Formula  Space group  Case  Theory  Remark  Result
CaCr2O4  C2/m  -  r2SCAN+U  -  theoretical lowest direct bandgap 3.31 eV
strontium gold phosphide (Sr₂AuP)  P2₁/m  evaluated at temperature T = 600 K  r2SCAN+rVV10  -  lattice thermal conductivity along the a axis within a single 100 nm grain 0.78 W/m·K; single-grain lattice thermal conductivity κl (b axis, 100 nm grain) 0.82 W/m·K; lattice thermal conductivity along the c axis within a single 100 nm grain 0.82 W/m·K
rubidium potassium copper antimonide (Rb₃KCu₂Sb₂)  Pm  -  r2SCAN  -  average volume per atom 35.4 Å³ per atom
thulium palladium silicide (TmPd₂Si₂)  I4/mmm  -  r2SCAN  without LO-TO splitting  top zone-centre optical mode 467 cm⁻¹
indium gallium aluminum arsenide (InGa₂Al₃As₆)  P3m1  -  PBEsol  without LO-TO splitting  top zone-centre optical mode 372 cm⁻¹
Na2BaCrO4  I-42m  -  r2SCAN+U  -  size of the Ba NMR quadrupolar coupling CQ 37.0 MHz; highest ν_NQR(Ba) 18.5 MHz; EFG tensor eigenvalue Vzz for Cr 1.43 ×10²¹ V/m²; Cr-site field-gradient asymmetry parameter 0.00; size of the Cr NMR quadrupolar coupling CQ 5.19 MHz; highest ν_NQR(Cr) 2.59 MHz
Mg2Pt3Zn2  C2/m  -  r2SCAN  -  PDOS(EF) of platinum 5d orbitals per eV per atom of Pt 0.17; PDOS(EF) of zinc 3d orbitals per eV per atom of Zn 0.009
Rh2UO6  P42/mnm  -  r2SCAN  -  mean Rh Bader volume 11.8 Å^3; mean U Bader volume 14.2 Å^3; mean O Bader volume 11.4 Å^3